[BLYP] SrPdGa (P-6m2): volume of the conventional unit cell = 79.46 Å³, number of atoms in the cell = 3
[r2SCAN meta-GGA] Ti4WCo (Cmmm): volume of the conventional unit cell = 183.7 Å³, number of atoms in the cell = 12, volume per atom = 15.31 Å³
[r²SCAN+rVV10] GeS2 (P42/nmc): volume of the conventional unit cell = 132.9 Å³, number of formula units Z = 2
[DFT (PBE)] Sr2NF (R-3m): volume of the conventional unit cell (hexagonal axes) = 233.6 Å³, number of formula units Z = 3
[r2SCAN meta-GGA] InZr2SiN5 (C2/c): volume of the conventional unit cell = 891.4 Å³, number of atoms in the cell = 72, volume per atom = 12.38 Å³
[DFT (PBEsol)] HgCd7S6Te2 (P3m1): volume of the conventional unit cell = 433.7 Å³, number of atoms in the cell = 16, volume per atom = 27.11 Å³
[DFT (PBEsol)] Nb5Fe2Al13 (I4/m): volume of the conventional unit cell (40 atoms) = 613.6 Å³
[rVV10] rhombohedral B4C (R-3m): volume of the conventional unit cell (hexagonal axes, 45 atoms) = 334.8 Å³
[r2SCAN meta-GGA] LaAg(CO3)2 (R3): volume of the conventional unit cell (hexagonal axes, Z = 3) = 369.6 Å³
[r2SCAN meta-GGA] VWN3 (Pca21): volume of the conventional unit cell (20 atoms) = 203.2 Å³, volume per atom = 10.16 Å³
[PET-OMAD-S (machine-learned potential)] Ga4As3P (P-43m): volume of the conventional unit cell = 176.2 Å³, number of atoms in the cell = 8
[r²SCAN+D4] Bi4CdTe7 (P-3m1): volume of the conventional unit cell = 409.0 Å³, number of formula units Z = 1
[r2SCAN meta-GGA] LiTaS3 (R3c): volume of the conventional unit cell (hexagonal axes) = 574.0 Å³, number of formula units Z = 6
[r2SCAN meta-GGA] Ag2Cu2CrTe4 (C2/m): volume of the conventional unit cell = 407.4 Å³, number of atoms in the cell = 18
[DFT (PBEsol)] Rb4TiPtF12 (P-3m1): volume of the conventional unit cell (Z = 1) = 289.6 Å³
[r2SCAN meta-GGA] Ga2HgSn (Cm): volume of the conventional unit cell = 180.1 Å³, number of formula units Z = 2
[MACE-MPA-0 (machine-learned potential)] NaCuAlS3 (Imm2): volume of the conventional unit cell = 221.5 Å³, number of atoms in the cell = 12
[DFT (PBEsol)] Cs2Ag4Cl4IBr (Pm): volume of the conventional unit cell = 372.6 Å³, number of formula units Z = 1
[r²SCAN+rVV10] LaGeI (P-3m1): volume of the conventional unit cell (6 atoms) = 194.4 Å³
[r²SCAN+rVV10] kesterite Ag2ZnSnTe4: volume of the conventional unit cell = 505.3 Å³, number of atoms in the cell = 16, volume per atom = 31.58 Å³
[SevenNet-0 (machine-learned potential)] RbScC2O6 (R-3): volume of the conventional unit cell (hexagonal axes) = 426.1 Å³, number of formula units Z = 3
[PW91] HfZrO4 (P-4m2): volume of the conventional unit cell (6 atoms) = 68.30 Å³
[r²SCAN+rVV10] wurtzite GaAs (P63mc): volume of the conventional unit cell (4 atoms) = 90.00 Å³
[r2SCAN meta-GGA] Ti3Zn2O (P4132): volume of the conventional unit cell (24 atoms) = 315.6 Å³